| formula | symmetry | theory | result |
|---|---|---|---|
| rhombohedral La2YSc | #160 | r²SCAN | unit cell volume (hexagonal axes, 12 atoms) 393.1 Å³ |
| Ca4ZnO5 | I4 | HISS | unit cell volume 258.6 Å³; number of formula units Z 2 |